First-principles data

Q: What does r2SCAN+rVV10 give for In2BiSb (P-4m2)?
A: The solar energy absorption of an opaque layer is 57 %, the daylight transmission at 10 nm thickness is 35 %, the spectral width of the indefinite-permittivity range is 0.00 eV and the ⟨ε_2^inter⟩ (800–2500 nm) is 10.

Task: estimate the r²SCAN result for TmAgGe (P-62m).
Answer: solar energy absorption of an opaque layer 50 %, daylight transmission at 10 nm thickness 24 %, spectral width of the indefinite-permittivity range 0.00 eV and ⟨ε_2^inter⟩ (800–2500 nm) 18

Task: estimate the r²SCAN result for LiFeP (P4/nmm, #129).
Answer: solar energy absorption of an opaque layer 56 %, daylight transmission at 10 nm thickness 29 % and ⟨ε_2^inter⟩ (800–2500 nm) 13

Q: What does r²SCAN give for half-Heusler HfIrAs (F-43m, #216)?
A: The solar energy absorption of an opaque layer is 60 %, the daylight transmission at 10 nm thickness is 33 % and the ⟨ε_2^inter⟩ (800–2500 nm) is 4.4.

Task: estimate the r2SCAN+rVV10 result for CaAgBi (Pnma).
Answer: solar energy absorption of an opaque layer 54 %, daylight transmission at 10 nm thickness 20 %, spectral width of the indefinite-permittivity range 0.00 eV and ⟨ε_2^inter⟩ (800–2500 nm) 5.3

Q: What does r²SCAN give for CaYAuSe3 (P21/m)?
A: The solar energy absorption of an opaque layer is 72 %, the daylight transmission at 10 nm thickness is 66 %, the spectral width of the indefinite-permittivity range is 0.00 eV and the ⟨ε_2^inter⟩ (800–2500 nm) is 1.4.

Task: estimate the r²SCAN result for PdZr3S6 (R-3, #148).
Answer: solar energy absorption of an opaque layer 64 %, daylight transmission at 10 nm thickness 53 %, spectral width of the indefinite-permittivity range 0.00 eV and ⟨ε_2^inter⟩ (800–2500 nm) 14

Task: estimate the r²SCAN result for Ca2ScGaO (P4/mmm).
Answer: solar energy absorption of an opaque layer 52 %, daylight transmission at 10 nm thickness 29 %, spectral width of the indefinite-permittivity range 0.00 eV and ⟨ε_2^inter⟩ (800–2500 nm) 19

Task: estimate the r²SCAN result for La2YScP4 (P2/m, #10).
Answer: solar energy absorption of an opaque layer 63 %, daylight transmission at 10 nm thickness 42 %, spectral width of the indefinite-permittivity range 0.00 eV and ⟨ε_2^inter⟩ (800–2500 nm) 9.0

Q: What does r²SCAN give for In2MoTeO8 (Cmmm, #65)?
A: The solar energy absorption of an opaque layer is 71 %, the daylight transmission at 10 nm thickness is 89 %, the spectral width of the indefinite-permittivity range is 0.90 eV and the ⟨ε_2^inter⟩ (800–2500 nm) is 7.3.

Q: What does r²SCAN give for Na2MgPb (P63/mmc)?
A: The solar energy absorption of an opaque layer is 49 %, the daylight transmission at 10 nm thickness is 19 %, the spectral width of the indefinite-permittivity range is 0.00 eV and the ⟨ε_2^inter⟩ (800–2500 nm) is 10.